Computed values

At the DFT-r2SCAN level, Ti4O3N (Pm-3m) shows a net magnetic moment of 0.25 μB per formula unit. According to DFT-r2SCAN, lithium magnesium nitride (P42/mmc) has a magnetic moment of 0.00 μB/formula unit. At the vdW-DF2 level, MoCo5 (P-62m) shows a total spin moment of 3.60 μB per formula unit. According to DFT-r2SCAN, Ag3Ir4O14 (R-3m) has a total magnetization per formula unit of 0.00 μ_B. According to r2SCAN+rVV10, HfLu2Se4S (C2/m) has a magnetic moment per formula unit of 0.00 μB. According to DFT-r2SCAN, MnIr3 (Pmm2) has a net moment per formula unit of 0.00 μB. According to r2SCANh, Ta12Lu4O35S (P1) has a total magnetization per formula unit of 0.00 μ_B. At the DFT (LDA) level, PtMoS2Te2 (P3m1) shows a net moment per formula unit of 0.41 μB. According to DFT-HSE06, Al5NiTaTi (P4/mmm) (remark: another spin order may be lower) has a net moment of 2.73 μB/formula unit. At the DFT-PBEsol level, Co2Mo (Fd-3m) (remark: another spin order may be lower) shows a net magnetic moment of 1.14 μB per formula unit. At the DFT-r2SCAN level, BaLiSb (Pnma) shows a magnetic moment of 0.00 μB/formula unit. At the DFT-r2SCAN level, fresnoite (TiBa2Si2O8) shows a total magnetization per formula unit of 0.00 μ_B. According to r2SCAN+rVV10, Mn4HgTe4 (I4/mmm) has a net moment of 0.00 μB/formula unit. According to DFT (LDA), SrTi2ZrO6 (R32) (remark: another spin order may be lower) has a total magnetic moment of 1.14 μB/formula unit. At the WC level, CoLaSb2 (P4/nmm) (remark: other calculations of this phase find no net moment) shows a total magnetic moment of 0.96 μB/formula unit. According to DFT-r2SCAN, Ag2InO2 (R-3m) has a magnetic moment of 0.00 μB per formula unit. According to r2SCAN+rVV10, Sc5SbAs2 (Pnma) (remark: the magnetic order is undecided) has a magnetic moment of 0.00 μB per formula unit. At the DFT-PBEsol level, Rh3DyC (Pm-3m) (remark: other calculations of this phase find no net moment) shows a total magnetic moment per formula unit of 4.94 μB. At the DFT-r2SCAN level, CrNb2HfC4 (C2/m) (remark: another spin order may be lower) shows a magnetic moment per formula unit of 2.36 μB. According to DFT-r2SCAN, TmCs3Sb2 (Ibam) (remark: 4f moments left out) has a total magnetization per formula unit of 0.00 μ_B. According to HISS, CoNi4 (I4/m) (remark: doubtful: the cells may be in different spin or electronic states, so their differences needn't come from the stated change) has a net moment per formula unit of 4.88 μB. According to r2SCAN+U, Hf7Cr8CoF48 (P-1) (remark: the magnetic order is undecided) has a magnetic moment per formula unit of 33.00 μB. According to r2SCAN+rVV10, Rb2PdI5Br (Fmm2) has a net magnetic moment of 0.00 μB per formula unit. At the TM level, L12 FePd3 (Pm-3m) shows a total magnetic moment of 4.35 μB/formula unit. According to DFT-r2SCAN, Ga2Ta3Hf (Fmm2) has a net magnetic moment of 0.00 μB per formula unit. At the DFT-r2SCAN level, Zn3MgO4 (Pm-3m) shows a net magnetic moment of 0.00 μB/formula unit. At the r2SCAN+rVV10 level, TeS2O8 (C2) shows a net moment of 0.00 μB/formula unit. At the DFT-HSE06 level, MgBi2B4O10 (P21/c) shows a net moment per formula unit of 0.00 μB. According to r2SCAN+rVV10, SnK2Se3 (P-1) has a net moment per formula unit of 0.00 μB. At the DFT-r2SCAN level, Mo3Ge4Si2 (P4/nmm) shows a magnetic moment of 0.00 μB/formula unit. At the r2SCAN+U level, Ga2CoO5 (Pnnm) (remark: the magnetic order is undecided) shows a total magnetization per formula unit of 1.00 μ_B. According to r2SCAN+U, IrCrFeO6 (P-31c) has a total magnetization per formula unit of 5.00 μ_B.